Calculated properties

RbHSO$_4$ (rubidium hydrogen sulfate) (P2$_1$/c) / r2SCAN / electrons per atom (filled shells, Rb 4p): 6.0 / band centre from the valence band top (filled shells, Rb 4p): -8.04 eV / electrons per atom (filled shells, H 1s): 0.4 / band centre from the valence band top (filled shells, H 1s): -8.17 eV / electrons per atom (filled shells, S 3p): 1.3 / band centre from the valence band top (filled shells, S 3p): -5.90 eV
Fe$_3$Al (triiron aluminide) (I4/mmm) / r2SCAN / electrons per atom (filled shells, Fe 3d): 6.8 / band centre from the Fermi level (filled shells, Fe 3d): -2.59 eV / electrons per atom (filled shells, Al 3p): 2.7 / band centre from the Fermi level (filled shells, Al 3p): -3.71 eV
CeBrCl$_2$ (P2$_1$/m) / r²SCAN+U / electrons per atom (filled shells, Ce 5d): 1.5 / electrons per atom (filled shells, Ce 4f): 1.2 / band centre from the valence band top (filled shells, Ce 4f): -0.18 eV / electrons per atom (filled shells, Br 4p): 5.3 / band centre from the valence band top (filled shells, Br 4p): -2.06 eV / electrons per atom (filled shells, Cl 3p): 5.4
Rb$_2$CuFe(CN)$_6$ (I4/mmm) / r2SCAN / electrons per atom (filled shells, C 2p): 2.5 / band centre from the valence band top (filled shells, C 2p): -3.98 eV / electrons per atom (filled shells, N 2p): 3.8 / band centre from the valence band top (filled shells, N 2p): -3.84 eV